{"compound": "NaIr3GaAl2", "space_group": "P4/nmm", "method": "r2SCAN+rVV10", "ΔHf [eV/atom]": -0.65}
{"compound": "W7Rh6", "space_group": "R-3m", "method": "MS-B86bl", "remark": "doubtful: it includes the strain energy of another functional's geometry", "ΔHf [eV/atom]": 0.02}
{"compound": "zinc-blende AlP", "space_group": "F-43m", "system": "r2SCAN-optimized structure", "method": "RPA", "ΔHf [eV/atom]": -0.82, "measured": "formation enthalpy -39.3 kcal/mol, or -0.852 eV/atom (298 K)"}
{"compound": "Pt2AuZn4", "space_group": "Cmmm", "method": "DFT (r2SCAN)", "ΔHf [eV/atom]": -0.46}
{"compound": "Hf5Bi2N3", "space_group": "R-3m", "method": "DFT (PBEsol)", "ΔHf [eV/atom]": -1.13}
{"compound": "HfTaW2C4", "space_group": "P-3m1", "method": "DFT (r2SCAN)", "ΔHf [eV/atom]": -0.41}
{"compound": "Cd3Se2S", "space_group": "Cc", "method": "vdW-DF-cx", "ΔHf [eV/atom]": -0.56}
{"compound": "Y5GaTe4", "space_group": "I4/m", "method": "r2SCAN+rVV10", "ΔHf [eV/atom]": -1.46}